- a-As₂₉Sb₂₀Te₅₁: r2SCAN+rVV10 (remark: a learned potential made the glass) vibrational entropy at 300 K 5.74 k_B per atom, zero-point energy 19.7 meV/atom
- amorphous Hf88Si12 oxynitride with 50% N: r2SCAN+rVV10 (remark: a learned potential made the glass) vibrational entropy at 300 K 2.38 k_B per atom, zero-point energy 72.3 meV/atom
- a-Si₀.₅Ca₀.₂₇Al₀.₂₃O₁.₆₁₅: r2SCAN+rVV10 (remark: a learned potential made the glass) vibrational entropy at 300 K 1.91 k_B per atom, zero-point energy 91.4 meV/atom
- a-In₀.₅₉Zn₀.₄₁O₁.₂₉₅: r2SCAN+rVV10 (remark: a learned potential made the glass) vibrational entropy at 300 K 2.79 k_B per atom, zero-point energy 58.3 meV/atom
- a-Sr₀.₅Zr₀.₅O₁.₅: r2SCAN+rVV10 (remark: a learned potential made the glass) vibrational entropy at 300 K 2.75 k_B per atom, zero-point energy 58.2 meV/atom
- a-Hf₀.₅₈Ti₀.₂₁Si₀.₁₁Y₀.₁O₁.₉₅: r2SCAN+rVV10 (remark: a learned potential made the glass) vibrational entropy at 300 K 2.27 k_B per atom, zero-point energy 72.9 meV/atom
- a-Si₀.₆₄Ba₀.₃₆O₁.₆₄: r2SCAN+rVV10 (remark: a learned potential made the glass) vibrational entropy at 300 K 2.37 k_B per atom, zero-point energy 86.0 meV/atom
- a-Hf₀.₄₃Ta₀.₃Lu₀.₂₇O₂.₀₁₅: r2SCAN+rVV10 (remark: a learned potential made the glass) vibrational entropy at 300 K 2.55 k_B per atom, zero-point energy 66.8 meV/atom
- a-Si₀.₇₁Al₀.₂₉OxNy (N/(N+O) = 0.71): r2SCAN+rVV10 (remark: a learned potential made the glass) vibrational entropy at 300 K 1.34 k_B per atom, zero-point energy 106 meV/atom
- a-Zn₀.₇₉In₀.₁₃Mg₀.₀₈O₁.₀₆₅: r2SCAN+rVV10 (remark: a learned potential made the glass) vibrational entropy at 300 K 2.75 k_B per atom, zero-point energy 58.6 meV/atom
- amorphous Fe55Co24B16Ta5: DFT (r2SCAN) (remark: a learned potential made the glass) vibrational entropy at 300 K 3.16 k_B per atom, zero-point energy 45.9 meV/atom
- a-Sn₀.₄₇In₀.₄₄W₀.₀₉O₁.₈₇: r2SCAN+rVV10 (remark: a learned potential made the glass) vibrational entropy at 300 K 2.51 k_B per atom, zero-point energy 66.3 meV/atom